{"compound": "tetragonal ZrCuAg", "space_group": "#107", "system": "lattice fixed to that of ZrPdAg", "method": "GGA-PBEsol", "remark": "doubtful", "bare in-plane plasma frequency ω_p,ab [eV]": 2.263, "intraband plasma energy for polarisation parallel to the c axis [eV]": 1.398}